Calculations on Ga1 Hf3 N2 (space group P63/mmc) with r²SCAN yield a cell volume of 168.7 Å³, a number of atoms in the cell of 12 and a volume per atom of 14.06 Å³.